Computed values

* Rb2C6I (P-3m1): rev-vdW-DF2 conventional cell volume 172.6 Å³, number of formula units Z 1
* CuAg₃I₄ (P4̄3m, #215): WC conventional cell volume (Z = 1) 252.9 Å³, volume per atom 31.61 Å³
* TiIrRuGe (I4̄m2, #119): DFT-HSE06 unit cell volume (Z = 2) 111.9 Å³, volume per atom 13.98 Å³
* MoCu₃Al₂ (P4/mmm, #123): DFT-r2SCAN volume of the conventional unit cell (6 atoms) 78.01 Å³
* RbLuO₂ (P6₃/mmc, #194): DFT-r2SCAN volume of the unit cell (8 atoms) 129.7 Å³, volume per atom 16.21 Å³
* CaCuSnS₂ (Pm, #6): DFT-r2SCAN cell volume V 1742 Å³, number of formula units Z 16
* La₂Zn₈Al₉ (R3̄m, #166): DFT-r2SCAN unit-cell volume (hexagonal axes, 57 atoms) 998.1 Å³
* FrBrCl₃ (P1, #1): r2SCAN+rVV10 unit-cell volume (Z = 2) 353.4 Å³
* TiTa₈ (I4/mmm, #139): DFT-r2SCAN conventional cell volume (Z = 2) 322.9 Å³
* ScIrSn (F-43m): DFT-PBEsol cell volume 250.2 Å³, number of atoms in the cell 12
* PbSnF₆ (R3̄, #148): r2SCAN+rVV10 unit cell volume (hexagonal axes, 24 atoms) 315.1 Å³
* Mg3ZnPo4 (P-43m): r2SCAN+rVV10 conventional cell volume 280.2 Å³, number of formula units Z 1
* CrCu₃ (Pm3̄m, #221): DFT-HSE06 cell volume V (Z = 1) 52.94 Å³
* CsCl-type LaIn (Pm-3m): DFT-PBEsol unit cell volume 59.02 Å³, number of atoms in the cell 2, volume per atom 29.51 Å³
* UO₂Br (Cmcm, #63): r2SCAN+D3(BJ) cell volume V (Z = 4) 333.1 Å³
* YZr₃In₂ (P4/mmm, #123): DFT-r2SCAN volume of the conventional unit cell 143.6 Å³, number of formula units Z 1, volume per atom 23.94 Å³